Calculated properties

With r2SCAN+rVV10, we obtain for the Li4CuGa2SbS8 (103) surface (P-42m, tetragonal) (remark: may be polar) a surface energy of 0.7 J/m2.
Calculations on Na2Ho2B2TeO10 (P21/c, monoclinic) with r²SCAN yield a formation energy of -2.7 eV/atom.
Calculations on BaMgAg intermetallic (Pnma, orthorhombic) with r²SCAN yield an absorption of a small sphere in water (400 to 700 nm) of 32 μm²/μm³ and an absorption of a small sphere in water (700 to 1350 nm) of 5.9 μm²/μm³.
With PET-OMat-S (machine-learned potential), we obtain for Hf5ZrCoIn2 intermetallic (Amm2, orthorhombic) a shear modulus (Hill average) of 50.08 GPa, a Young's modulus (Hill average) of 129.1 GPa, a highest zone-centre vibration of the computed cell of 215.3 cm⁻¹, an energy of mixing from Zr6CoIn2 and Hf6CoIn2 in the P-62m structure of 5.842 meV/atom, a Poisson's ratio (Hill average) of 0.289 and a longitudinal speed of sound in a polycrystal of 3.886 km/s.
With r²SCAN, we obtain for boron phosphide (BP) (R-3m, rhombohedral) a field gradient Vzz (B) of -0.83 ×10²¹ V/m², a field gradient's asymmetry (B) of 0.00, a quadrupole coupling size (B) of 0.813 MHz, a highest NQR line (B) of 0.406 MHz, a field gradient Vzz (P) of 6.14 ×10²¹ V/m² and a field gradient's asymmetry (P) of 0.00.
Calculations on Co8MnS8 (Fm-3m) with r²SCAN yield a Curie Weiss temperature of -789 K.
Calculations on SrPtGeSi (Cmcm, orthorhombic) with r²SCAN (remark: metallic, and in good metals electrons carry most of the heat) yield a bulk over shear modulus of 2.14, a longitudinal sound speed of 4.37 km/s, a transverse sound speed of 2.34 km/s, a mean sound speed of 2.62 km/s, a Debye temperature of 284 K and a minimum lattice thermal conductivity of 0.67 W/(m K).
Calculations on NiIrSn3 (Pnma) with r²SCAN yield a density of 10.21 g/cm³, an energy above competing phases of 37 meV/atom, a cohesive energy of 4.50 eV/atom and a states at Fermi level of 0.29 per eV per atom.
With GGA-PBEsol, we obtain for the gallium aluminum nitride GaAlN2 (R-3m, rhombohedral) (external pressure of 9 GPa) a lowest optical phonon at the zone centre (negative if imaginary) of 145.1 cm⁻¹, a mean lattice thermal conductivity at 300 K of 17.51 W/(m K), a lattice thermal conductivity across the c axis at 300 K of 20.10 W/(m K), a lattice thermal conductivity along the c axis at 300 K of 12.33 W/(m K) and a mean lattice thermal conductivity at 300 K with a single isotope of each element of 17.66 W/(m K).
With DD-RSH-CAM, we obtain for antisite Ga on the Sr sublattice (GaSr) in strontium gallate (SrGa2O4) (P21/c, monoclinic) (Wyckoff position 4e at (0.46, 0.74, 0.15)) a transition level above valence band (+1/0) of 4.86 eV, a transition level below conduction band (+1/0) of 2.08 eV, a transition level above valence band (0/-1) of 5.16 eV and a transition level below conduction band (0/-1) of 1.78 eV.
With r²SCAN, we obtain for TiRhIrAl intermetallic (F-43m, cubic) a site moments (Ti) of 0.14 μB, a site moments (Rh) of 0.46 μB and a site moments (Ir) of 0.21 μB.
With HSE, we obtain for the lithium aluminum chromium oxide Li3Al2CrO6 (C2/m, monoclinic) a calculated least direct gap of 5.81 eV.
Calculations on substitutional Ti on the vanadium site (Ti_V) in vanadium(V) oxide (V2O5) (Cmcm, orthorhombic) with HSE yield a transition level above valence band (+3/+2) of 0.59 eV, a transition level below conduction band (+3/+2) of 3.11 eV, a transition level above valence band (+2/+1) of 1.80 eV, a transition level below conduction band (+2/+1) of 1.90 eV, a transition level above valence band (+1/-1) of 2.10 eV and a transition level below conduction band (+1/-1) of 1.60 eV.
With HSE06+D3(BJ), we obtain for nitrosyl fluoride (NOF) (P212121, orthorhombic) (remark: doubtful: it relaxed to a cell whose proportions differ from the given one's by over 8%) a formation energy of -0.4 eV/atom.
Calculations on the zirconium gallium germanide ZrGaGe2 (I4/mmm, tetragonal) with GGA-PBEsol yield a lowest optical phonon at the zone centre (negative if imaginary) of 90.94 cm⁻¹.
Calculations on NiZnGa intermetallic (P42/mmc, tetragonal) with PET-OMat-S (machine-learned potential) yield a bulk modulus of 105 GPa.